Calculated properties

Within PBEsol, ScPSe in I4/mmm is found to have a unit cell volume (Z = 4) of 210.2 Å³ and a volume per atom of 17.52 Å³.

Within LDA, GaAl2BN4 in I-4 is found to have a unit cell volume of 146.9 Å³ and a number of formula units Z of 2.